Calculated properties

Calculations on monoclinic Cd4AlPTe4 (P21, no. 4) with r²SCAN+rVV10 yield a mean atomic volume of 32 Å³/atom.